DFT results

r2SCAN+rVV10 predicts that monoclinic GeTe$_{2}$ (space group P2$_{1}$/c) has a calculated band gap of a free layer of 1.28 eV.